Simulation summary

KCo(SeO4)2 (#12) was studied in HSE06, where its largest absolute integrated magnetization in any Co atomic sphere equals 3.14 μ_B.

CaPt(BO3)2 (#148) (at 300 K) was studied in r²SCAN, where its cubic-to-harmonic force ratio in percent at classical thermal displacements equals 13, its % of heat-carrying phonon scattering from 4ph processes equals 4 and its wave-like tunneling share of κL in percent equals 2.